* Ni2B (I4/mcm), dilute Mg solute on Ni's site: r2SCAN meta-GGA heat of solution at saturation 1.23 eV, change of volume 5.0 Å³ per solute atom
* VNiP (Pnma), dilute Se solute: r2SCAN meta-GGA (remark: it replaces P) heat of solution at saturation 1.54 eV, change of volume 6.2 Å³ per solute atom
* Sc2RuAl3 (P63/mmc), dilute Cu solute: r2SCAN meta-GGA (remark: it replaces Ru) heat of solution at saturation -0.08 eV, change of volume -0.9 Å³ per solute atom
* epsilon-SnCu$_3$ (Pmmn, orthorhombic), dilute Ge impurity: r2SCAN meta-GGA (remark: it replaces Sn) heat of solution at saturation 0.11 eV, change of volume -6.1 Å³ per solute atom
* tau7-Al$_3$Fe$_2$Si$_3$, dilute Si-site B (BSi): r2SCAN meta-GGA heat of solution at saturation 0.47 eV, change of volume -7.6 Å³ per solute atom
* rhombohedral Sb$_4$Te$_3$ (R-3m, rhombohedral), dilute Ru impurity: r2SCAN+rVV10 (remark: it replaces Sb) heat of solution at saturation 1.21 eV, change of volume -21.0 Å³ per solute atom
* monoclinic Ir$_2$La$_5$ (C2/c, monoclinic), dilute Cu impurity: r2SCAN meta-GGA (remark: it replaces Ir) heat of solution at saturation 0.03 eV, change of volume 1.3 Å³ per solute atom
* TaMoN (P4/nmm), dilute O solute on N's site: r2SCAN meta-GGA heat of solution at saturation 1.10 eV, change of volume 0.8 Å³ per solute atom
* orthorhombic NiB (Cmcm, orthorhombic), dilute Zn impurity: r2SCAN meta-GGA (remark: it replaces Ni) heat of solution at saturation 1.95 eV, change of volume 3.8 Å³ per solute atom
* tetragonal In$_4$La$_3$Ge (I4/mcm, tetragonal), dilute As impurity: r2SCAN meta-GGA (remark: it replaces Ge) heat of solution at saturation 0.20 eV, change of volume -0.7 Å³ per solute atom
* monoclinic V$_3$Te$_4$ (C2/m, monoclinic), dilute Mn impurity: r2SCAN meta-GGA (remark: it replaces V) heat of solution at saturation 0.05 eV, change of volume 3.2 Å³ per solute atom, solute moment 4.2 μB
* monoclinic Zr$_5$MgN$_6$ (C2/m, monoclinic), dilute N-site B (BN): r2SCAN meta-GGA heat of solution at saturation 1.28 eV, change of volume 5.6 Å³ per solute atom